{"compound": "Sc3GaN4", "space_group": "C2/m", "method": "DFT-PBEsol", "volume of the conventional unit cell [Å³]": 172.9, "number of atoms in the cell": 16, "volume per atom [Å³]": 10.81}
{"compound": "Fe2Co13", "space_group": "C2/m", "method": "DFT-r2SCAN", "volume of the conventional unit cell [Å³]": 332.4, "number of formula units Z": 2}
{"compound": "Ta3W3Li4", "space_group": "Amm2", "method": "DFT-PBEsol", "volume of the conventional unit cell (20 atoms) [Å³]": 326.9, "volume per atom [Å³]": 16.34}
{"compound": "Li4UO5", "space_group": "I4/m", "method": "DFT-r2SCAN", "volume of the conventional unit cell (Z = 2) [Å³]": 198.6, "volume per atom [Å³]": 9.930}
{"compound": "Mg3BN3", "space_group": "P63/m", "method": "r²SCAN+rVV10", "volume of the conventional unit cell [Å³]": 140.4, "number of atoms in the cell": 14}
{"compound": "Na2Au3Sn", "space_group": "R-3m", "method": "DFT-r2SCAN", "volume of the conventional unit cell (hexagonal axes) [Å³]": 384.5, "number of atoms in the cell": 18, "volume per atom [Å³]": 21.36}
{"compound": "MgSbO(BO3)", "space_group": "Pnma", "method": "DFT-HSE06", "volume of the conventional unit cell [Å³]": 369.0, "number of atoms in the cell": 28, "volume per atom [Å³]": 13.18}
{"compound": "B25C6N25", "space_group": "Cm", "method": "DFT-HSE06", "volume of the conventional unit cell (Z = 2) [Å³]": 1222}